rev-vdW-DF2 gives vacancy-ordered double perovskite Cs2PdBr6 (Fm-3m) a formation energy of -1.07 eV/atom.
HSE06 predicts that SrCaCdAs2 (Cmc21, No. 36) has a formation energy of -1.08 eV/atom.
PBEsol gives Ta2WRu (P4/mmm, No. 123) a formation energy of -0.27 eV/atom.
vdW-DF-cx gives Nb2Sb2S4F (R-3m, No. 166) a formation energy of -1.07 eV/atom.
r2SCAN+U gives V5F12 (P3, No. 143) a formation energy of -3.03 eV/atom.
PET-OMAD-S (machine-learned potential) predicts that HgS (mercury sulfide) (P63/mmc, No. 194) has a formation energy of 0.02 eV/atom. Experimentally, HgS (phase not stated) has a formation enthalpy of -58.2 kJ/mol, or -0.302 eV/atom (298 K).
PBEsol predicts that MoRuNiAl (P4mm) has a formation energy of -0.31 eV/atom.
r²SCAN gives BaBe2S3 (Cmcm, No. 63) a formation energy of -1.61 eV/atom.